Simulation summary

HSE predicts that an Al-for-Zn substitution (Al_Zn) in ordered Cd₀.₅Zn₀.₅Se [Pmn2₁] has a (+/0) level relative to the valence band maximum of 1.83 eV and a (+/0) level's depth below the conduction band minimum of 0.02 eV.